Formula	Symmetry	Method	Result
Zn4MgSeTe4	Imm2	PET-MAD-S 1.6+D3(BJ) (machine-learned potential)	unit cell volume (20 atoms) 553.8 Å³; volume per atom 27.69 Å³
BiAlK	C2/m	r2SCAN meta-GGA	unit cell volume 418.0 Å³; number of formula units Z 4
RuMn7	I4/mmm	SevenNet-0 (machine-learned potential)	unit cell volume (Z = 2) 178.0 Å³
PrLi3As2	P-3m1	r2SCAN meta-GGA	unit cell volume 112.9 Å³; number of formula units Z 1